Computed values

compound & space group & method & result \\
\hline
Ni3Sn-type AlLa$_3$ & - & MACE-MPA-0 (machine-learned potential) & unit cell volume (Z = 2) 245.0 Å³ \\
Ga$_2$ZnTi$_5$ & I4/mmm & r2SCAN & conventional cell volume (16 atoms) 252.7 Å³; volume per atom 15.79 Å³ \\
2H-WSe$_2$ & - & PBE+D3 & unit cell volume (6 atoms) 119.0 Å³ \\
InNb$_3$ & Cmcm & r2SCAN & volume of the conventional unit cell 299.7 Å³; number of atoms in the cell 16; volume per atom 18.73 Å³ \\
BaS$_2$ & C2/c & PBEsol & unit-cell volume 338.9 Å³; number of atoms in the cell 12 \\
TiInAg$_3$Se$_4$ & P-43m & rMS-RPBEl & cell volume V (Z = 1) 260.2 Å³ \\
Tl$_3$CO$_3$F & P6$_3$/m & r2SCAN & volume of the conventional unit cell (16 atoms) 294.1 Å³ \\
Fe$_2$W$_4$Ge & P4/nmm & r2SCAN & cell volume (42 atoms) 611.5 Å³ \\
CdCSe$_3$ & R-3c & PBE & cell volume (hexagonal axes, Z = 6) 738.8 Å³ \\
AgCu9 & C2/m & EAM (force field) & unit-cell volume 248.5 Å³; number of formula units Z 2 \\
Sc$_6$O & P-31m & PBEsol & conventional cell volume 141.0 Å³; number of atoms in the cell 7; volume per atom 20.14 Å³ \\
ZnSn2As2 & R-3m & r2SCAN+rVV10 & unit-cell volume (hexagonal axes, 15 atoms) 338.2 Å³ \\
Pd$_5$BaAs$_2$ & Immm & r2SCAN & volume of the conventional unit cell (Z = 2) 302.9 Å³ \\
GaNbTa$_2$ & P4/mmm & r2SCAN & conventional cell volume 68.56 Å³; number of atoms in the cell 4 \\
InAu$_3$Sb & P-6m2 & r2SCAN & unit-cell volume (Z = 1) 111.5 Å³; volume per atom 22.30 Å³ \\
LaY3Se4 & Pm-3m & r2SCAN & unit-cell volume 200.8 Å³; number of formula units Z 1; volume per atom 25.09 Å³ \\
Au$_3$Co$_2$Ti$_3$ & P-62m & MACE-MPA-0 (machine-learned potential) & volume of the unit cell (Z = 1) 122.0 Å³; volume per atom 15.25 Å³ \\
Au$_2$Ta$_3$ & I4/mmm & HSE12 & unit cell volume 175.1 Å³; number of atoms in the cell 10 \\
LaSi$_2$NbO$_8$ & I-4m2 & r2SCAN & volume of the unit cell (24 atoms) 284.9 Å³; volume per atom 11.87 Å³ \\
Zn$_3$Mg$_4$O$_7$ & Imm2 & PBE & unit cell volume 275.9 Å³; number of atoms in the cell 28 \\
NbI$_3$ & Pmmn & r2SCAN+rVV10 & volume of the conventional unit cell 575.7 Å³; number of atoms in the cell 16 \\
Al$_3$Sc$_2$YN$_6$ & P2/m & PBEsol & cell volume V 129.6 Å³; number of formula units Z 1; volume per atom 10.80 Å³ \\
CoMg$_2$Se$_3$ & Pmn2$_1$ & r2SCAN+rVV10 & unit cell volume (72 atoms) 1476 Å³; volume per atom 20.50 Å³ \\
SnAg$_2$Au$_3$ & C2/m & PET-OMat-S (machine-learned potential) & cell volume V (Z = 2) 228.1 Å³ \\
Al$_6$Os$_3$Ti$_2$Hf & Imm2 & vdW-DF3-opt1 & conventional cell volume (Z = 2) 355.1 Å³ \\
β-Ge3N4 & P63/m & PBEsol & unit-cell volume 173.4 Å³; number of atoms in the cell 14 \\
In$_9$ScLa$_2$ & P-3m1 & SevenNet-l3i5 (machine-learned potential) & unit cell volume (12 atoms) 314.2 Å³ \\
Zn6SeO5 & P31m & PET-MAD-S 1.6+D3(BJ) (machine-learned potential) & cell volume 156.6 Å³; number of formula units Z 1; volume per atom 13.05 Å³ \\
VCdMgO$_4$ & Cm & r2SCAN+D3(BJ) & volume of the unit cell 169.7 Å³; number of atoms in the cell 14; volume per atom 12.12 Å³ \\
Ag$_2$CsSbTe$_4$ & I-42m & PET-OMAD-S (machine-learned potential) & conventional cell volume (16 atoms) 570.1 Å³; volume per atom 35.63 Å³ \\
Pt$_2$Ge$_3$ & Pnma & PET-OMAD-S (machine-learned potential) & unit cell volume 345.6 Å³; number of atoms in the cell 20 \\
CdPTe3 & C2/m & PET-OMAD-S+D3(BJ) (machine-learned potential) & volume of the conventional unit cell 548.9 Å³; number of formula units Z 4 \\